MEAM (force field) run on B19 PtV (No. 51), +3% [001] uniaxial strain finished: lowest optical phonon at the zone centre (negative if imaginary) = 81.91 cm⁻¹
r2SCAN run on CuZn3Te4 (P-43m), -1% biaxial strain in the (110) plane finished: lowest optical phonon at the zone centre (negative if imaginary) = 58.06 cm⁻¹
HSE06 run on Au3Ga2Sr (No. 191) finished: lowest optical phonon at the zone centre (negative if imaginary) = 38.92 cm⁻¹
PBEsol run on Al2InNP2 (No. 44) finished: lowest optical phonon at the zone centre (negative if imaginary) = 121.9 cm⁻¹
PBEsol run on antiferrodistortive O3SrTi, +1% [100] uniaxial strain finished: lowest optical phonon at the zone centre (negative if imaginary) = -105.4 cm⁻¹, mean electronic relative permittivity = 6.332, long-wavelength refractive index (mean over directions) = 2.516; vs measured: unstrained O3SrTi (Pm-3m): electronic permittivity 6.2 (square of refractive index); unstrained O3SrTi (cubic perovskite, Pm-3m): refractive index 2.38 (at 633 nm, 298 K)
LDA run on AsCsZn (No. 194) finished: lowest optical phonon at the zone centre (negative if imaginary) = 42.78 cm⁻¹
HSE06 run on WO3 (P-421m), -0.75% biaxial strain in the (001) plane finished: lowest optical phonon at the zone centre (negative if imaginary) = -50.62 cm⁻¹
HSE06 run on Mg3Y2Hf (P4/mmm) finished: lowest optical phonon at the zone centre (negative if imaginary) = 75.59 cm⁻¹